[LDA (VWN)] Ba₂Au₂Sn (Immm, no. 71), biaxial ε∥ = -3%, (100) plane: density of states N(E) averaged over approximately EF ± 0.2 eV = 0.398 states/eV per atom
[r²SCAN+U] BaVO3 (P1), neutral O vacancy, site 1a at 0.2 0.19 0.19, O-rich: ΔM_net = 2 μB
[HSE] CuPt-ordered GaAlAs2 (R3m): calculated minimum direct band gap = 1.78 eV, bandgap calculated with spin–orbit coupling (SOC) = 1.67 eV
[r²SCAN] Heusler PrAu₂In: real part of the dielectric function at 633 nm = -15, imaginary permittivity ε″ at 633 nm = 10